Calculated properties

FeCuAs2O6 (space group R3) by HSE06 (remark: doubtful; another spin order may be lower) → net moment per formula unit 3.0 μB
tetragonal GaHgMn2 (space group P4/mmm, #123) by r2SCAN (remark: other calculations of this phase find no net moment) → total magnetic moment per formula unit 7.96 μB
orthorhombic Ga2Ir (space group Fddd, #70) by r²SCAN+rVV10 → total magnetic moment per formula unit 0.00 μ_B
rhombohedral NiCoFe2 (space group R3m, #160) by r2SCAN (remark: another spin order may be lower) → total magnetic moment per formula unit 8.05 μB
tetragonal Al2SrSi3S10 (space group P4/mcc, #124) by r²SCAN+rVV10 → total magnetic moment 0.00 μB per formula unit
Fe2ReAl (space group P4/mmm) by r2SCAN → magnetic moment 0.00 μB per formula unit
Y4GeS3 (space group R-3m) by r2SCAN → M_tot 0.00 μB per formula unit
rhombohedral CuCo3Mg2 (space group R-3m, #166) by r2SCAN → total spin moment per formula unit 4.43 μB